| crystal | symmetry | functional | remark | result |
|---|---|---|---|---|
| BaMgTa₂O₆ | Fm-3m, No. 225 | PBEsol | - | volume of the conventional unit cell 520.0 Å³; number of atoms in the cell 40 |
| Rb₂In₂(Te₄O₁₀)(TeO₃)₂ | P-1, No. 2 | PBE+D3 | - | volume of the conventional unit cell 455.0 Å³; number of atoms in the cell 26 |
| MgCdSe2 | P3m1 | PBEsol | - | volume of the conventional unit cell 111.2 Å³; number of formula units Z 1 |
| MoI2 | Cmce | PBE0 | it relaxed far from the starting structure | volume of the conventional unit cell (Z = 24) 2843 Å³ |
| NaCl-type ThP | - | r²SCAN | - | volume of the conventional unit cell 202.1 Å³; number of atoms in the cell 8 |
| NiVO₃ | C2/m, No. 12 | r²SCAN | - | volume of the conventional unit cell (Z = 4) 269.6 Å³ |
| Sn₂Pb₃Si₃ | Cmm2, No. 35 | HSE06 | - | volume of the conventional unit cell 491.1 Å³; number of formula units Z 2 |
| ordered Mg₄Ag₃Al₀.₅Ga₀.₅ | I4/mmm, No. 139 | r²SCAN | - | volume of the conventional unit cell 582.6 Å³; number of atoms in the cell 32 |
| Li2CdPd | Fm-3m | PBE | - | volume of the conventional unit cell 243.1 Å³; number of atoms in the cell 16 |
| Pb₂SbVO₆ | Amm2, No. 38 | PET-MAD-S 1.6 (machine-learned potential) | - | volume of the conventional unit cell (Z = 2) 345.7 Å³ |
| AgZnAlSe₃ | Cm, No. 8 | r2SCAN+D3(BJ) | - | volume of the conventional unit cell 283.3 Å³; number of formula units Z 2 |
| BeCuGaS₃ | Cm, No. 8 | SevenNet-0+D3(BJ) (machine-learned potential) | - | volume of the conventional unit cell (Z = 2) 201.3 Å³ |
| LaIrSi | P4/nmm, No. 129 | r2SCAN+rVV10 | - | volume of the conventional unit cell (6 atoms) 129.2 Å³ |
| LN-type ZnTiO₃ | - | PBEsol | - | volume of the conventional unit cell (hexagonal axes) 305.8 Å³; number of atoms in the cell 30; volume per atom 10.19 Å³ |
| La₄Ga₃ | R-3, No. 148 | r2SCAN+SOC | - | volume of the conventional unit cell (hexagonal axes, 42 atoms) 1176 Å³; volume per atom 27.99 Å³ |
| Ta4PtZn2 | I4/mmm | r²SCAN | - | volume of the conventional unit cell 231.0 Å³; number of atoms in the cell 14 |